Simulation summary

Calculations on zinc-blende aluminium phosphide with GW (G₀W₀@PBE) yield a calculated electronic band gap of 2.24 eV. In the lab, it shows a band gap of 2.45 eV (300 K).
With r²SCAN+D3, we obtain for tantalum ditelluride (space group R-3m) a net spin moment of 0.00 μB per atom.